DFT results

ScPt2Ga7 in I4/mmm, +2.4% biaxial strain in the (110) plane, other dimensions held | DFT (r2SCAN) (remark: doubtful) | energy relative to the unstrained cell: 14.09 meV/atom
F-43m SiC(110) on I4/mmm Ba4As2O(001) | r²SCAN+rVV10 with HSE06 band edges | valence offset (film less substrate): -0.99 eV | conduction offset (film less substrate): 0.11 eV
Mg2SeS in P-4m2, #115, temperature: 300 | r²SCAN+rVV10 | lattice thermal conductivity along c at 300 K by the Boltzmann equation in r2SCAN: 16.96 W/(m K) | rise in the lattice thermal conductivity in r2SCAN with dispersion forces at 300 K with one isotope of each element: 7.1 %
LiCo4FeO8 in F-43m, #216 | r²SCAN+U | magnetic moment: 0.00 μB/atom
K2BaSbF in P4/mmm | r²SCAN+rVV10 | electrons per atom (filled shells, K 3p): 6.0 | band centre from the valence band top (filled shells, K 3p): -15.10 eV | electrons per atom (filled shells, Ba 5p): 6.0 | band centre from the valence band top (filled shells, Ba 5p): -14.01 eV | electrons per atom (filled shells, Sb 5s): 1.8 | band centre from the valence band top (filled shells, Sb 5s): -7.80 eV
TaTiSi in P4/nmm, #129 | PBEsol+DMFT | largest lasting moment of a d shell in the paramagnet: 0.118 μB | largest instantaneous moment of a d shell: 1.628 μB | mass enhancement of the quasiparticles: 1.119
CsCu in Pm-3m, #221 | SCAN | calculated band gap: 0.26 eV
Mn4Nb2O9 in P-3c1, #165 | r²SCAN+U | magnetic moment: 0.00 μB/atom
Ca3Au9Al2 in Immm, #71 | DFT (r2SCAN) | states at Fermi level with spin-orbit coupling: 0.31 per eV per atom
SrGaPO in P63mc | DFT (r2SCAN) | shear modulus: 42.1 GPa | Young's modulus: 106 GPa | Poisson ratio: 0.26 | density: 4.33 g/cm³ | hydrostatic bulk modulus: 71.9 GPa | universal anisotropy index: 0.08
MgHfIrAl in F-43m, #216 | DFT (r2SCAN) | rms displacement along one axis at 0 K (Mg): 0.053 Å | rms displacement along one axis at 0 K (Hf): 0.028 Å | rms displacement along one axis at 0 K (Ir): 0.029 Å | rms displacement along one axis at 0 K (Al): 0.050 Å
Ba3Hf2O7 in I4/mmm, #139, nitrogen replacing oxygen, site 8g at 0 0.5 0.1, in the growth that favours it most | r²SCAN with HSE06 band edges (remark: further charges may be stable) | formation energy with Fermi level in mid gap: 1.19 eV
PdSnS in Pca21, #29 | HSE06 + spin-orbit coupling | undoped Seebeck coefficient (a, 300 K): -463 μV/K | undoped Seebeck coefficient (a, 600 K): -287 μV/K | undoped Seebeck coefficient (a, 900 K): -217 μV/K | undoped Seebeck coefficient (b, 600 K): 88 μV/K | undoped Seebeck coefficient (b, 900 K): 71 μV/K
MoRu4Al3 in P4/mmm | DFT (r2SCAN) | absorption of a small sphere in water (400 to 700 nm): 7.8 μm²/μm³ | absorption of a small sphere in water (700 to 1350 nm): 3.7 μm²/μm³
NbAl in P4/nmm, #129 | DFT (PBEsol) | volume: 17.0 Å³/atom
calcium pyrotantalate in Cmc21, #36, electrons as charge carriers | r²SCAN + spin-orbit coupling | Seebeck coefficient at 600 K (doping 1e+18 per cm³): -567 μV/K | Seebeck coefficient at 600 K (doping 1e+19 per cm³): -370 μV/K | Seebeck coefficient at 600 K (doping 1e+20 per cm³): -179 μV/K | Seebeck coefficient at 600 K (doping 1e+21 per cm³): -49 μV/K